Simulation summary

* VMnCo₃Sn in P3̄m1: r²SCAN unit-cell volume (Z = 2) 154.3 Å³
* A15 Mo₃Pt in Pm3̄n: r²SCAN unit-cell volume (Z = 2) 123.8 Å³, volume per atom 15.48 Å³
* CuAl₂SbSe₂ in I4̄m2: MS-B86bl unit-cell volume (Z = 2) 294.3 Å³, volume per atom 24.53 Å³
* manganous oxide in R3̄m: GGA-PBEsol unit-cell volume (hexagonal axes) 62.47 Å³, number of atoms in the cell 6, volume per atom 10.41 Å³
* Co₃RuGa₄ in Pmmm: r²SCAN unit-cell volume 97.76 Å³, number of formula units Z 1
* Fe6CoNi5 in P4/mmm: MACE-MPA-0 (machine-learned potential) unit-cell volume 137.1 Å³, number of formula units Z 1
* YTa3Al8 in R3m: MACE-MPA-0 (machine-learned potential) unit-cell volume (hexagonal axes) 602.6 Å³, number of atoms in the cell 36
* CuAl₃Si₂O₉ in Cm: r2SCAN+U+rVV10 unit-cell volume 646.2 Å³, number of atoms in the cell 60
* fcc argon in Fm3̄m: r2SCAN+D3(BJ) unit-cell volume 148.5 Å³, number of atoms in the cell 4
* Ca₈Ni₁₅SiO₂₄(O₂)₈ in Pm: r2SCAN+U unit-cell volume 822.4 Å³, number of formula units Z 1
* RbNa₂Ni₂F₇ in I4/mmm: PBE+U unit-cell volume 328.1 Å³, number of formula units Z 2
* MnIn in P6/mmm: SevenNet-0 (machine-learned potential) unit-cell volume (Z = 3) 118.5 Å³